Computed values

TiW in Pm3̄m, No. 221 was studied in EAM (force field), where its volume equals 16.6 Å³ per atom.
KAgBr2 in Pmmn (2 + 2 superlattice) was studied in PBEsol, where its volume equals 28.4 Å³ per atom.
Within PBEsol, Au₂HgSiSTe₃ in Cm, No. 8 is found to have a volume of 27.5 Å³ per atom.
ZnIn₂GeN₄ in Pc, No. 7 was studied in r2SCAN+rVV10, where its volume equals 13.2 Å³ per atom.
Within r²SCAN, Mg3N2 in I4/mmm is found to have a volume of 16.6 Å³ per atom.
Within r²SCAN, Tl8Pb in I4/mmm is found to have a volume of 30.3 Å³ per atom.
Zr2RhGa2 in P4/mbm was studied in r²SCAN, where its volume equals 17.6 Å³ per atom.
CsAsO₂ in P3₁21, No. 152 was studied in TPSS, where its volume equals 23.4 Å³ per atom.